Q: What does r²SCAN give for CaY2Pd3 (space group P4/mmm)?
A: The volume-normalized absorption cross section of a small nanosphere in water (400–700 nm) is 35 μm²/μm³ and the volume-normalized absorption cross section of a small nanosphere in water (700–1350 nm) is 6.4 μm²/μm³.

Task: estimate the r²SCAN result for MgCu4Sb (magnesium copper antimonide) (space group F-43m).
Answer: volume-normalized absorption cross section of a small nanosphere in water (400–700 nm) 13 μm²/μm³ and volume-normalized absorption cross section of a small nanosphere in water (700–1350 nm) 2.7 μm²/μm³

Task: estimate the r²SCAN result for the Sc-Hf-Zn compound Sc4HfZn5 (space group P4/mmm).
Answer: volume-normalized absorption cross section of a small nanosphere in water (400–700 nm) 16 μm²/μm³ and volume-normalized absorption cross section of a small nanosphere in water (700–1350 nm) 5.4 μm²/μm³

Q: What does r²SCAN give for BaLaPd8B2 (barium lanthanum palladium boride) (space group P6/mmm)?
A: The volume-normalized absorption cross section of a small nanosphere in water (400–700 nm) is 16 μm²/μm³ and the volume-normalized absorption cross section of a small nanosphere in water (700–1350 nm) is 6.5 μm²/μm³.